Within r2SCAN meta-GGA, Th2AgSi3 (P-6m2, hexagonal) is found to have a cell volume V (Z = 1) of 128.3 Å³.